Calculated properties

Task: estimate the r2SCAN with HSE06 band edges result for Cl on O's site in Bi2O2(SeO4) (Ccce) (site 8h at 0.25 0 0.01).
Answer: (+/-) transition level above the valence band 2.34 eV and (+/-) transition level below the conduction band 1.19 eV